Computed values

Crystal & Symmetry & Case & Theory & Remark & Result & expt. \\
\hline
La$_{6}$GeTe$_{5}$ & C2/m & - & r2SCAN+rVV10 & - & ΔE$_{hull}$ 0.0 meV atom⁻¹; energy of cohesion 5.26 eV per atom; electronic density of states at the Fermi level N(E$_{F}$) 0.52 per eV per atom; bare linear specific-heat coefficient γ$_{b}$ 14.8 mJ/(mol K²); density 6.41 g cm⁻³; ΔE$_{f}$ with SOC -1.758 eV per atom & - \\
Ca$_{7}$Pd$_{4}$Sn$_{13}$ intermetallic & P4/m & - & DFT (r2SCAN) & - & ΔE$_{hull}$ 20 meV atom⁻¹; energy of cohesion 3.69 eV per atom; electronic density of states at the Fermi level N(E$_{F}$) 0.39 per eV per atom; bare linear specific-heat coefficient γ$_{b}$ 22.1 mJ/(mol K²); density 6.12 g cm⁻³; ΔE$_{f}$ with SOC -0.635 eV per atom & - \\
MoC (molybdenum carbide) & Cmcm & external pressure of 4 GPa & PBEsol+DMFT & - & Sommerfeld parameter γ 2.512 mJ/(mol K²) & MoC (phase not stated) at ambient pressure: Sommerfeld coefficient = 4.4 mJ/(mol K²) (nearly stoichiometric, composition closest to 1:1) \\
PbNbS3 & Pm-3m & - & PBEsol+DMFT & - & Sommerfeld parameter γ 4.905 mJ/(mol K²) & - \\
YCo$_{2}$Ni$_{2}$Sn intermetallic & Cmmm & - & PBEsol+DMFT & - & Sommerfeld parameter γ 63.00 mJ/(mol K²) & - \\
half-Heusler MgPdSb & - & - & DFT (r2SCAN) & - & heat capacity at constant pressure (T = 300 K) 73.8 J/(mol K); gravimetric heat capacity (T = 300 K) 0.292 kJ/(kg K); electronic contribution to the heat capacity 0.9 J/(mol K) & - \\
Pd5AgP & P4/mmm & - & DFT (r2SCAN) & - & vib. entropy (50 K) 27.3 J/(mol K); vib. entropy (100 K) 88.9 J/(mol K); vib. entropy (200 K) 185.5 J/(mol K); vib. entropy (298 K) 249.9 J/(mol K); vib. entropy (600 K) 368.2 J/(mol K); vib. entropy (1000 K) 457.1 J/(mol K) & - \\
Ti6In2CO & Fm-3m & - & DFT (r2SCAN) & - & ΔE$_{hull}$ 56 meV atom⁻¹; energy of cohesion 5.27 eV per atom; electronic density of states at the Fermi level N(E$_{F}$) 0.52 per eV per atom; bare linear specific-heat coefficient γ$_{b}$ 12.2 mJ/(mol K²); density 6.02 g cm⁻³ & - \\
Pt8Pd2ZnHg & I4/mmm & on the lattice of Pt8Ni2ZnHg & PBEsol+DMFT & - & Sommerfeld parameter γ 42.20 mJ/(mol K²) & - \\
BaY$_{2}$AgAu$_{2}$In$_{3}$ & Amm2 & - & DFT (r2SCAN) & - & ΔE$_{hull}$ 91 meV atom⁻¹; energy of cohesion 3.67 eV per atom; electronic density of states at the Fermi level N(E$_{F}$) 0.44 per eV per atom; bare linear specific-heat coefficient γ$_{b}$ 9.27 mJ/(mol K²); density 8.60 g cm⁻³; ΔE$_{f}$ with SOC -0.659 eV per atom & - \\
TiPt$_{4}$ intermetallic & R-3m & - & PBEsol+DMFT & - & Sommerfeld parameter γ 12.575 mJ/(mol K²) & - \\
Pd8As & I4/mmm & - & DFT (r2SCAN) & - & ΔE$_{hull}$ 69 meV atom⁻¹; energy of cohesion 4.08 eV per atom; electronic density of states at the Fermi level N(E$_{F}$) 1.16 per eV per atom; bare linear specific-heat coefficient γ$_{b}$ 24.57 mJ/(mol K²); density 11.44 g cm⁻³ & - \\
YU$_{2}$N$_{2}$S$_{3}$ & I4/mmm & - & DFT (r2SCAN) & - & ΔE$_{hull}$ 0.0 meV atom⁻¹; energy of cohesion 6.18 eV per atom; electronic density of states at the Fermi level N(E$_{F}$) 0.37 per eV per atom; bare linear specific-heat coefficient γ$_{b}$ 7.04 mJ/(mol K²); density 7.47 g cm⁻³; ΔE$_{f}$ with SOC -2.025 eV per atom & - \\
AgNi$_{3}$Cu$_{2}$ intermetallic & P-3m1 & - & PBEsol+DMFT & - & Sommerfeld parameter γ 37.284 mJ/(mol K²) & - \\
ZrTa$_{3}$V$_{8}$ intermetallic & P3m1 & - & DFT (r2SCAN) & - & ΔE$_{hull}$ 33 meV atom⁻¹; energy of cohesion 5.65 eV per atom; electronic density of states at the Fermi level N(E$_{F}$) 1.16 per eV per atom; bare linear specific-heat coefficient γ$_{b}$ 32.9 mJ/(mol K²); density 9.44 g cm⁻³; ΔE$_{f}$ with SOC -0.073 eV per atom & - \\
L21 HoAu$_{2}$In & - & - & DFT (r2SCAN) & 4f levels left out & ΔE$_{hull}$ 0.0 meV atom⁻¹; electronic density of states at the Fermi level N(E$_{F}$) 0.38 per eV per atom; bare linear specific-heat coefficient γ$_{b}$ 3.60 mJ/(mol K²); density 13.54 g cm⁻³; ΔE$_{f}$ with SOC -0.790 eV per atom & - \\